First-principles data

We ran r2SCAN meta-GGA on TaW$_{3}$Mo$_{4}$ (space group No. 71) and found that its ε′(633 nm) is 0.14 and its optical dielectric constant (imaginary part, 633 nm) is 28. We ran DFT (PBEsol) on Eu2Cu2SiGe (space group P-6m2) (on the lattice of Ca2Cu2SiGe) and found that its wavenumber of the lowest-lying optical phonon at the Brillouin zone centre (negative if imaginary) is 74.62 cm-1. We ran DFT (PBEsol) on chalcopyrite CdGeP$_{2}$ (space group No. 122) (+1% biaxial strain in the (001) plane, other dimensions held) and found that its wavenumber of the lowest-lying optical phonon at the Brillouin zone centre (negative if imaginary) is 61.88 cm-1. When the TaMoN(001) surface (space group No. 129) (N-terminated, with Ta beneath) is calculated with r2SCAN meta-GGA, the work function Φ is 2.7 eV. We ran r²SCAN+U on FeP2O6 (space group C2/c) and found that its rate of change of the band gap with pressure is -17.9 meV/GPa, its computed slope of E$_{g}$ versus the natural logarithm of volume is 1.12 eV, its computed change in the smallest direct energy gap per unit volumetric strain is 1.13 eV, its volume dependence of the magnetic moment, ∂ln m/∂ln V is 0.01 and its hydrostatic bulk modulus is 62.8 GPa. We ran r2SCAN meta-GGA on YScRuRh (space group No. 99) and found that its spectral reflectance R(λ) at 450 nm is 37 %, its spectral reflectance R(λ) at 550 nm is 43 %, its spectral reflectance R(λ) at 633 nm is 50 % and its spectral reflectance R(λ) at 650 nm is 52 %. We ran r2SCAN meta-GGA on Cu$_{5}$Zn$_{4}$ (space group No. 139) and found that its elastic shear modulus is 38.7 GPa, its tensile modulus is 106 GPa, its negative ratio of transverse to axial strain is 0.37, its crystallographic density D$_{x}$ is 8.63 g/cc, its hydrostatic bulk modulus is 133 GPa and its elastic anisotropy index Aᵁ is 5.2. We ran DFT-LDA on Sr6SeSTe4 (space group C2/m) (remark: doubtful: it includes the strain energy of another functional's geometry) and found that its mixing enthalpy with respect to P-3m1 Sr$_{3}$SeTe$_{2}$ and P-3m1 Sr$_{3}$STe$_{2}$ is 1.116 meV per atom. We ran r2SCAN meta-GGA on α-cristobalite GeO2 (space group P41212) (+2% uniaxial strain along [100], other dimensions held) and found that its E(ε) − E(0) is 0.427 meV per atom and its stress along the uniaxial loading direction (positive for tension) is 0.990 GPa. We ran r²SCAN with HSE06 band edges on Sb vacancy in K2ZnSb(SH)S3 (space group P-1) (remark: further charges may be stable) and found that its no. of unpaired e⁻ (charge +2) is 1, its no. of unpaired e⁻ (charge +1) is 0.00, its no. of unpaired e⁻ (charge -1) is 0.00 and its no. of unpaired e⁻ (charge -3) is 0.00. We ran r2SCAN meta-GGA on Ni$_{2}$Sb$_{3}$ (space group No. 194) and found that its bulk modulus is 78 GPa. When a nanosheet of CdI2-type CaI$_{2}$ (space group No. 164) (4 layers) is calculated with MACE-MPA-0+D3(BJ) (machine-learned potential), the cleavage energy E$_{cl}$ is 0.2 J/m^2.